DFT results

With r2SCAN, we obtain for a neutral missing magnesium atom in intermetallic Ba$_{2}$Mg$_{12}$Al$_{5}$ in #166 (Mg-rich environment, lattice site 18h, frac. coords 0.16 0.84 0.18) an unrelaxed E$_{form}$ of 0.97 eV.
With r2SCAN shifted to the HSE06 gap, we obtain for strontium plutonium iridium oxide (SrPuIrO$_{6}$) in #163 a n$_{o}$(589 nm) of 3.46 and a n (E ∥ c, λ = 589 nm) of 2.43.
Calculations on intermetallic PaFeAl$_{2}$ in #63 with r2SCAN yield a magnetic moment per atom of 0.00 Bohr magnetons per atom.
Calculations on strontium calcium selenide (SrCa$_{2}$Se$_{3}$) in #71 with r2SCAN+rVV10 yield an electron band mass of 0.40 m0.
Calculations on a (001)-oriented surface of zinc selenide (ZnSe) in #136 (12.0 Å thin film) with LDA yield a surface IP of 5.87 eV. As measured, ZnSe (phase not stated) has a surface ionisation energy of 6.82 eV (photothreshold).
With r2SCAN, we obtain for Ba2Pt2Ga in C2/c a second-order elastic constant C$_{44}$ of 22.5 GPa, a second-order elastic constant C$_{55}$ of 31.5 GPa, a second-order elastic constant C$_{66}$ of 24.9 GPa, a second-order elastic constant C$_{15}$ of -2.5 GPa, a second-order elastic constant C$_{25}$ of 2.8 GPa and a second-order elastic constant C$_{35}$ of -5.4 GPa.
Calculations on intermetallic Ta$_{2}$Ni$_{2}$Al in #127 with EAM (force field) yield a mean atomic volume of 14.8 Å3/atom.
With r2SCAN+U, we obtain for iron indium fluoride (FeInF$_{6}$) in #148 a Weiss temperature of -24 K.
With PBEsol, we obtain for francium lutetium telluride (FrLuTe$_{2}$) in #194 a lowest ω$_{opt}$(Γ) (< 0 if imaginary) of 25.68 cm-1.
Calculations on intermetallic Pt$_{4}$Au$_{3}$ in #146 with EAM (force field) yield a lowest ω$_{opt}$(Γ) (< 0 if imaginary) of 70.75 cm-1.
Calculations on intermetallic AuPd$_{2}$CuSn$_{2}$ in #156 (ε_[1$\bar{1}$00] = +0.5%, uniaxial) with HSE06 yield a calculated energy gap of 0.00 eV.
Calculations on the oxygen self-interstitial in Te$_{2}$SO$_{7}$ in #31 (in the growth environment that most promotes this defect) with r2SCAN+rVV10 with HSE06 band edges (remark: The perfect crystal gains by a distortion that a defect or a carrier set off in another calculation, so it is probably unstable at 0 K, and these numbers are for the undistorted form) yield a formation energy at the VBM for charge state +1 of 1.68 eV, a formation energy at the VBM for charge state 0 of 2.77 eV and a formation energy at the VBM for charge state -2 of 6.08 eV.
Calculations on YBi2WO8 in Cmmm with r2SCAN (remark: has imaginary modes) yield a most negative vibrational frequency of the lattice of -331 cm-1.
Calculations on calcium carbide (CaC$_{2}$) in #139 (at a pressure of 2 GPa) with PBEsol yield a relative volume change of -3.136 %.
With r2SCAN+rVV10, we obtain for amorphous Sn50Si30W20 oxide (remark: a learned potential made the glass) a Cahill-Watson-Pohl minimum thermal conductivity at T = 300 K of 0.77 W/m·K, a high-temperature amorphous limit of thermal conductivity (Cahill–Pohl) of 0.83 W/m·K, a longitudinal sound velocity of 4.13 km s⁻¹ and a shear wave speed of 2.34 km s⁻¹.
Calculations on YbClF in #129 with r2SCAN yield a per-atom electron population of the occupied Yb(5d) states of 0.8, a barycentre of the filled part of the Yb 5d band referenced to the valence band edge E$_{v}$ of -7.77 eV, a per-atom electron population of the occupied Yb(4f) states of 13.9, a barycentre of the filled part of the Yb 4f band referenced to the valence band edge E$_{v}$ of -0.07 eV, a per-atom electron population of the occupied Cl(3p) states of 5.4 and a barycentre of the filled part of the Cl 3p band referenced to the valence band edge E$_{v}$ of -6.58 eV.
With r2SCAN, we obtain for a (101)-oriented surface of tantalum silicide (Ta$_{2}$Si) in #140 (Ta termination above Si) a work function φ of 3.98 eV.
With r2SCAN, we obtain for potassium copper oxide (K$_{3}$Cu$_{2}$O$_{4}$) in #63 a conduction-band effective mass along c of 1.1 m0 and an effective electron mass in the a direction of 1.9 m0.
With HSE06, we obtain for ordered Na$_{0.5}$Cs$_{0.5}$TaS$_{2}$ in #164 a calculated energy gap of 0.00 eV.
Calculations on rhombohedral KTbS$_{2}$ (10$\bar{1}$4) deposited on cubic CdSe (110) with r2SCAN+rVV10 yield an interfacial work of separation of 0.52 J/m2, a shortest interatomic distance across the interface of 2.60 angstrom and an interface dipole of -1.14 eV.
With r2SCAN, we obtain for the (40-1) surface of PtIn in C2/m a work function φ of 4.33 eV.
Calculations on a hydrogen interstitial in In$_{3}$AgP$_{2}$Se$_{2}$ in #115 (in the growth environment that most promotes this defect) with r2SCAN+rVV10 with HSE06 band edges yield a formation energy with the Fermi level at midgap of 1.25 eV.
With r2SCAN, we obtain for Ti$_{2}$CAs in #160 an unscreened free-electron (Drude) plasma energy of 4.52 eV, a minimum Drude plasma frequency over polarization directions of 4.32 eV, a lowest plasmon excitation energy of 19.78 eV, an α$_{s}$ (opaque sample) of 47 %, a visible transmittance T$_{vis}$ at a film thickness of 10 nm of 26 % and a hyperbolic window width of 0.00 eV.
With r2SCAN+U, we obtain for lanthanum cobalt platinum oxide (La$_{2}$CoPtO$_{6}$) in #148 an average Bader volume per La atom of 17.7 Å³, an average Bader volume per Co atom of 8.4 Å³, an average Bader volume per Pt atom of 12.0 Å³ and an average Bader volume per O atom of 11.6 Å³.
Calculations on a self-trapped electron in GeSiSe$_{3}$ in #12 with r2SCAN+rVV10 (remark: no self-trapped carrier was found) yield an E$_{ST}$ of 0.00 eV.
Calculations on lithium copper vanadium oxide (Li$_{3}$CuV$_{4}$O$_{12}$) in #5 with r2SCAN shifted to the HSE06 gap yield a n at 589 nm along the indicatrix axis 26° from the crystallographic c axis of 2.37, a refractive index at 589 nm for light polarized along b of 3.29 and a RI at 589 nm (vibration direction 52° from a) of 3.68.
With r2SCAN-L, we obtain for intermetallic HfAgIn in #194 (remark: doubtful: it includes the strain energy of another functional's geometry) a formation energy of -0.04 eV/atom.
Calculations on Hf2CoIr2NiAl2 in P-4m2 with PET-OMat-S (machine-learned potential) yield a lowest ω$_{opt}$(Γ) (< 0 if imaginary) of 80.03 cm-1.
Calculations on Y substituting for Gd in GdVO4 in I41/amd (1 in 6) with PBEsol yield a total spin magnetic moment of the cell of 35 μB and a highest spin moment of any atom of 6.875 μB.
Calculations on antisite tin on the copper sublattice in kesterite SnBeCu$_{2}$Se$_{4}$ (2c (0, 0.5, 0.25)) with r2SCAN with HSE06 band edges (remark: further charges may be stable) yield a trap level E$_{t}$ − E$_{v}$ (3+/2+) of 0.17 eV, a trap depth E$_{c}$ − E$_{t}$ (3+/2+) of 1.03 eV, a trap level E$_{t}$ − E$_{v}$ (2+/1+) of 0.37 eV, a trap depth E$_{c}$ − E$_{t}$ (2+/1+) of 0.83 eV, a trap level E$_{t}$ − E$_{v}$ (1+/0) of 1.19 eV and a donor ionization energy (1+/0) of 0.01 eV.
With r2SCAN+rVV10 shifted to the HSE06 gap, we obtain for LiRbSiAs2 in C2/m a calculated optical absorption onset relative to E$_{g}$ of 0.29 eV, a direct absorption onset at α = 10 μm⁻¹ of 2.65 eV, a direct contribution to the absorption coefficient at 589 nm of 2.5 per μm and a theoretical maximum power conversion efficiency of a 0.5 μm thick solar cell from direct absorption of 14.2 %.
Calculations on Y12Ni5Zn in Immm with r2SCAN yield a mean atomic volume of 24.4 Å3/atom.